First-principles data

When the lead cobalt fluoride PbCoF₄ (I4₁/a) is calculated with r2SCAN+U shifted to the HSE06 gap, the absorption threshold for vertical transitions at α = 1 μm⁻¹ is 5.25 eV, the calculated offset of the absorption onset above the band gap is 0.21 eV, the absorption threshold for vertical transitions at α = 10 μm⁻¹ is 6.10 eV, the 589 nm absorption coefficient due to k-conserving transitions is 0.00 per μm and the ideal PCE at 0.5 μm absorber thickness (direct transitions only) is 0.0 %. We ran r²SCAN on SnB2S4 (Cccm) and found that its volume is 19 Å3/atom. When ScHf₂ intermetallic (C2/c) is calculated with r²SCAN, the D(E_F) is 0.79 per eV per atom. We ran r²SCAN on Pd4AuGa (Cmmm) and found that its Ga-site V_zz is -2.36 ×10²¹ V/m², its (V_xx − V_yy)/V_zz at the Ga site is 0.04, its abs(C_Q) for Ga is 9.76 MHz and its maximum gallium nuclear quadrupole resonance (NQR) frequency is 4.88 MHz. We ran r2SCAN+rVV10 on MgIn₂Te₂Se₂ (C2) and found that its elastic modulus c44 is 22.8 GPa, its elastic modulus c55 is 9.1 GPa, its elastic modulus c66 is 21.1 GPa, its elastic modulus c15 is -1.0 GPa, its elastic modulus c25 is -0.4 GPa and its elastic modulus c35 is 0.6 GPa. When the rubidium gallium chloride RbGa₃Cl₈ (C2/m) is calculated with r2SCAN+rVV10, the rubidium 4p occupation number per atom is 6.0, the VBM-referenced center of mass of the occupied Rb 4p partial DOS is -9.10 eV, the gallium 4s occupation number per atom is 1.2, the VBM-referenced center of mass of the occupied Ga 4s partial DOS is -4.55 eV, the gallium 4p occupation number per atom is 1.2 and the chlorine 3p occupation number per atom is 5.4. We ran r2SCAN+U on CsCe2Br7 (Pnma) and found that its bulk modulus K is 13 GPa. When the silver copper chromium oxide AgCuCr₂O₄ (P-6m2) is calculated with r2SCAN+U, the average spin moment m_s per Cr site including the moments it induces is 3 μ_B. When Pa₆CBr₁₅ (Im-3m) is calculated with r2SCAN+rVV10, the magnetic moment at the C site is -0.04 μ_B. We ran r²SCAN on the (10-14) face of potassium gadolinium sulfide KGdS₂ (R-3m) and found that its surface energy σ is 0.4 J/m2. We ran r2SCAN+U+rVV10 on the nickel tin ruthenium oxide Ni₂SnRuO₆ (R-3m) and found that its ρ_calc is 6.51 g/cm³, its decomposition energy (negative if stable) is 337 meV per atom and its density of states at the Fermi level is 0.34 per eV per atom. We ran r2SCAN+SOC on the barium niobium oxide BaNb₅O₈ (P4/m) ((001)-plane biaxial strain: +1.5%, cell clamped out of plane) and found that its electronic density of states near the Fermi level (within about 0.4 eV) is 0.170 states/eV per atom.